DFT results

HSE06 run on Co5AlCu (I4mm), under biaxial strain of +0.8% in the (001) plane (remark: doubtful: the cell isn't fully relaxed) finished: density of states within about 0.2 eV of the Fermi level = 0.234 states/eV per atom, spin polarisation near the Fermi level = 2.60 %, largest spin moment on one atom = 2.217 μB, energy relative to the unstrained cell = 0.174 meV/atom, mean in-plane stress, positive in tension = -3.138 GPa
HSE06 run on Nb2B (R3m) finished: density of states within about 0.2 eV of the Fermi level = 0.506 states/eV per atom
PBEsol run on Y2Co2CSi2 (C2/m), at p = 1.5 GPa finished: density of states within about 0.2 eV of the Fermi level = 0.610 states/eV per atom
AM05 run on Y2PdMn3In4 (P-4m2) finished: density of states within about 0.2 eV of the Fermi level = 0.815 states/eV per atom, spin polarisation near the Fermi level = -20.94 %, largest spin moment on one atom = 3.776 μB
PBEsol run on CrB-type YSi, under biaxial strain of +1.5% in the (100) plane finished: density of states within about 0.2 eV of the Fermi level = 0.566 states/eV per atom, mean Fermi velocity = 4.156 10⁵ m/s, energy relative to the unstrained cell = 5.599 meV/atom, mean in-plane stress, positive in tension = 2.703 GPa
rev-vdW-DF2 run on Mg2Sc2Cu3Zn (P-4m2), at the lattice parameters of Mg2Sc2Au3Zn finished: density of states within about 0.2 eV of the Fermi level = 0.728 states/eV per atom
BLYP run on Hf2TiW3C2 (P3m1), +2.25% biaxial strain in the (0001) plane finished: density of states within about 0.2 eV of the Fermi level = 1.003 states/eV per atom
AM05 run on Zr2CN (P63/mmc), on the lattice of Nb2CN finished: density of states within about 0.2 eV of the Fermi level = 0.345 states/eV per atom
BEEF-vdW run on RbAu5 (P6/mmm) finished: density of states within about 0.2 eV of the Fermi level = 0.240 states/eV per atom
MVS run on Co2MoSi3 (P-4m2) finished: density of states within about 0.2 eV of the Fermi level = 0.031 states/eV per atom
LDA (VWN) run on VB (Pnma) finished: density of states within about 0.2 eV of the Fermi level = 0.274 states/eV per atom
r2SCAN+SOC run on SrAl2GaSi (I4mm) finished: density of states within about 0.2 eV of the Fermi level = 0.433 states/eV per atom
r2SCAN run on Lu3ScHfN4 (Cm), [010]–[100] shear strain: +3% finished: density of states within about 0.2 eV of the Fermi level = 0.312 states/eV per atom, energy relative to the unstrained cell = 4.264 meV/atom, shear stress = 3.173 GPa
PBEsol run on V4CrCN4 (I4mm) finished: density of states within about 0.2 eV of the Fermi level = 0.642 states/eV per atom, spin polarisation near the Fermi level = -6.61 %, largest spin moment on one atom = 1.987 μB
HSE06 run on Nb3MoRu2 (P4/mmm) (remark: doubtful) finished: density of states within about 0.2 eV of the Fermi level = 0.423 states/eV per atom
HSE06 run on NbPt6Sn (P4/mmm) finished: density of states within about 0.2 eV of the Fermi level = 0.464 states/eV per atom
r2SCAN+D3(BJ)-ATM run on MoReS3Te (P3m1) finished: density of states within about 0.2 eV of the Fermi level = 0.402 states/eV per atom
r2SCAN run on ordered Hf0.5Zr0.5Se1.5Te0.5 (P3m1) finished: density of states within about 0.2 eV of the Fermi level = 0.138 states/eV per atom
PBEsol run on SrLa2Hg3 (P4/mmm), [100]–[001] shear strain: +4.5% finished: density of states within about 0.2 eV of the Fermi level = 0.998 states/eV per atom, energy relative to the unstrained cell = 4.576 meV/atom, shear stress = 1.111 GPa
mBEEF run on CoRh4Al5 (P4/m) finished: density of states within about 0.2 eV of the Fermi level = 0.279 states/eV per atom
r2SCAN+SOC run on Sc4AuAg2Cd (R-3m) finished: density of states within about 0.2 eV of the Fermi level = 0.738 states/eV per atom
rev-vdW-DF2 run on IrSnTe4 (C2/m), +4.5% uniaxial strain along [001], other dimensions held finished: density of states within about 0.2 eV of the Fermi level = 0.494 states/eV per atom
OFR2 run on Sc3InO (Pm-3m), +1.5% uniaxial deformation along [111] finished: density of states within about 0.2 eV of the Fermi level = 0.673 states/eV per atom, energy relative to the unstrained cell = 1.946 meV/atom, uniaxial stress, positive in tension = 2.515 GPa
r2SCAN run on GdIrSi3 (I4mm) finished: density of states within about 0.2 eV of the Fermi level = 0.271 states/eV per atom, spin polarisation near the Fermi level = -1.67 %, largest spin moment on one atom = 6.776 μB